Compound  Symmetry  Functional  Result
Pd<sub>6</sub>SiSb<sub>2</sub>  P-62m  DFT-r2SCAN  C<sub>11</sub> 202 GPa; C<sub>12</sub> 134 GPa; C<sub>13</sub> 126 GPa; C<sub>33</sub> 142 GPa; C<sub>44</sub> 29.5 GPa
Co<sub>4</sub>IrS<sub>8</sub>  C2/m  DFT-r2SCAN  C<sub>11</sub> 132 GPa; C<sub>12</sub> 56.0 GPa; C<sub>13</sub> 53.2 GPa; C<sub>22</sub> 221 GPa; C<sub>23</sub> 68.4 GPa; C<sub>33</sub> 223 GPa
Ho3Al2  P42/mnm  DFT-r2SCAN  C<sub>11</sub> 109 GPa; C<sub>12</sub> 47.1 GPa; C<sub>13</sub> 39.6 GPa; C<sub>33</sub> 109 GPa; C<sub>44</sub> 46.9 GPa; C<sub>66</sub> 50.7 GPa
MgRh<sub>6</sub>Ge<sub>4</sub>  P-6m2  DFT-r2SCAN  C<sub>11</sub> 276 GPa; C<sub>12</sub> 150 GPa; C<sub>13</sub> 157 GPa; C<sub>33</sub> 238 GPa; C<sub>44</sub> 84.8 GPa
Ho<sub>3</sub>Ni<sub>6</sub>Ga<sub>2</sub>  Im-3m  DFT-r2SCAN  C<sub>11</sub> 172 GPa; C<sub>12</sub> 85.0 GPa; C<sub>44</sub> 72.6 GPa
HfZr<sub>2</sub>IrAg<sub>2</sub>Al<sub>3</sub>  Amm2  DFT-r2SCAN  C<sub>44</sub> 55.3 GPa; C<sub>55</sub> 88.1 GPa; C<sub>66</sub> 89.9 GPa
Y<sub>2</sub>CuO<sub>4</sub>  I4/mmm  DFT-r2SCAN  C<sub>11</sub> 314 GPa; C<sub>12</sub> 181 GPa; C<sub>13</sub> 56.7 GPa; C<sub>33</sub> 268 GPa; C<sub>44</sub> 31.4 GPa; C<sub>66</sub> 156 GPa
V<sub>6</sub>O<sub>7</sub>F<sub>5</sub>  P1  r2SCAN+U  C<sub>44</sub> 76.3 GPa; C<sub>55</sub> 107 GPa; C<sub>66</sub> 129 GPa; C<sub>14</sub> 12.5 GPa; C<sub>15</sub> -7.3 GPa; C<sub>16</sub> -5.9 GPa
Ba<sub>2</sub>ZrF<sub>8</sub>  Pnma  DFT-r2SCAN  C<sub>11</sub> 66.2 GPa; C<sub>12</sub> 29.6 GPa; C<sub>13</sub> 36.2 GPa; C<sub>22</sub> 96.4 GPa; C<sub>23</sub> 55.1 GPa; C<sub>33</sub> 132 GPa
Gd<sub>4</sub>Hf<sub>3</sub>O<sub>12</sub>  P-1  DFT-r2SCAN  C<sub>24</sub> 7.3 GPa; C<sub>25</sub> -5.8 GPa; C<sub>26</sub> -3.3 GPa; C<sub>34</sub> 3.8 GPa; C<sub>35</sub> 22.3 GPa; C<sub>36</sub> -12.2 GPa
KAu(IO<sub>3</sub>)<sub>4</sub>  P1  DFT-r2SCAN  C<sub>45</sub> -1.4 GPa; C<sub>46</sub> 0.0 GPa; C<sub>56</sub> 1.3 GPa
ErNi3Al9  R32  DFT-r2SCAN  C<sub>11</sub> 234 GPa; C<sub>12</sub> 67.0 GPa; C<sub>13</sub> 47.9 GPa; C<sub>33</sub> 245 GPa; C<sub>44</sub> 84.3 GPa; C<sub>14</sub> 0.2 GPa
SrMg<sub>5</sub>Ga<sub>2</sub>  Immm  DFT-r2SCAN  C<sub>11</sub> 70.0 GPa; C<sub>12</sub> 21.5 GPa; C<sub>13</sub> 29.2 GPa; C<sub>22</sub> 95.0 GPa; C<sub>23</sub> 13.2 GPa; C<sub>33</sub> 77.1 GPa
SmBi<sub>2</sub>O<sub>4</sub>I  P4/mmm  DFT-r2SCAN  C<sub>11</sub> 163 GPa; C<sub>12</sub> 78.9 GPa; C<sub>13</sub> 32.8 GPa; C<sub>33</sub> 81.1 GPa; C<sub>44</sub> 26.1 GPa; C<sub>66</sub> 76.2 GPa
Ni6Sn2B  Fm-3m  DFT-r2SCAN  C<sub>11</sub> 253 GPa; C<sub>12</sub> 149 GPa; C<sub>44</sub> 53.3 GPa
SnGeS<sub>4</sub>  C2/m  r2SCAN+rVV10  C<sub>44</sub> 45.4 GPa; C<sub>55</sub> 30.2 GPa; C<sub>66</sub> 19.3 GPa; C<sub>15</sub> -10.6 GPa; C<sub>25</sub> -12.3 GPa; C<sub>35</sub> -39.9 GPa
Cs<sub>2</sub>AlF<sub>5</sub>  Pmn2<sub>1</sub>  DFT-r2SCAN  C<sub>11</sub> 43.2 GPa; C<sub>12</sub> 16.0 GPa; C<sub>13</sub> 20.9 GPa; C<sub>22</sub> 37.2 GPa; C<sub>23</sub> 16.7 GPa; C<sub>33</sub> 37.5 GPa
Cs<sub>4</sub>RuO<sub>4</sub>  C2/m  r2SCAN+rVV10  C<sub>44</sub> 9.0 GPa; C<sub>55</sub> 14.4 GPa; C<sub>66</sub> 10.5 GPa; C<sub>15</sub> 5.5 GPa; C<sub>25</sub> 2.1 GPa; C<sub>35</sub> 10.1 GPa
BaRh<sub>3</sub>Ga<sub>2</sub>  P6/mmm  DFT-r2SCAN  C<sub>11</sub> 195 GPa; C<sub>12</sub> 62.8 GPa; C<sub>13</sub> 105 GPa; C<sub>33</sub> 217 GPa; C<sub>44</sub> 67.1 GPa
MgSn(AsO<sub>4</sub>)<sub>2</sub>  C2/m  DFT-r2SCAN  C<sub>11</sub> 108 GPa; C<sub>12</sub> 71.1 GPa; C<sub>13</sub> 37.2 GPa; C<sub>22</sub> 256 GPa; C<sub>23</sub> 43.3 GPa; C<sub>33</sub> 117 GPa
NaFe(SO<sub>4</sub>)F·2H<sub>2</sub>O  P2<sub>1</sub>/m  r2SCAN+U  C<sub>46</sub> -10.2 GPa
TaNi<sub>2</sub>S<sub>3</sub>  P2<sub>1</sub>/m  r2SCAN+rVV10  C<sub>44</sub> 58.0 GPa; C<sub>55</sub> 30.6 GPa; C<sub>66</sub> 24.2 GPa; C<sub>15</sub> 11.6 GPa; C<sub>25</sub> 16.9 GPa; C<sub>35</sub> 43.7 GPa
Zr2Ti3Ge4  P21/c  DFT-r2SCAN  C<sub>11</sub> 261 GPa; C<sub>12</sub> 85.1 GPa; C<sub>13</sub> 72.3 GPa; C<sub>22</sub> 266 GPa; C<sub>23</sub> 74.5 GPa; C<sub>33</sub> 282 GPa
La3Os2O10  C2/m  DFT-r2SCAN  C<sub>11</sub> 217 GPa; C<sub>12</sub> 98.1 GPa; C<sub>13</sub> 97.5 GPa; C<sub>22</sub> 280 GPa; C<sub>23</sub> 114 GPa; C<sub>33</sub> 138 GPa